{"formula": "LiHF2", "sg": "I4/mcm", "xc": "PET-OMAD-S (machine-learned potential)", "volume [Å³/atom]": 7.7}
{"formula": "CdMn3Te4", "sg": "P-3m1", "xc": "SevenNet-0 (machine-learned potential)", "remark": "not the ground state", "volume [Å³/atom]": 24.8}
{"formula": "RbTl2Br3", "sg": "P-3m1", "xc": "r2SCAN+rVV10", "volume [Å³/atom]": 31.7}
{"formula": "MgH(BH4)", "sg": "I212121", "xc": "r2SCAN", "volume [Å³/atom]": 11.2}
{"formula": "PtSnTe", "sg": "Pca21", "xc": "r2SCAN", "volume [Å³/atom]": 23.4}
{"formula": "AgMn(SeO3)2", "sg": "P21/c", "xc": "r2SCAN", "volume [Å³/atom]": 13.1}
{"formula": "CsAg2VS4", "sg": "I-42m", "xc": "PBE", "volume [Å³/atom]": 25.8}
{"formula": "BaPd2Sb2", "sg": "I4/mmm", "xc": "r2SCAN+rVV10", "volume [Å³/atom]": 24.6}